Simulation summary

We ran r²SCAN+rVV10 on Mg7InBi6 (R3) and found that its N(EF) including spin-orbit coupling is 0.19 per eV per atom. We ran r²SCAN+rVV10 on ThIrBi (F-43m) and found that its N(EF) including spin-orbit coupling is 0.00 per eV per atom.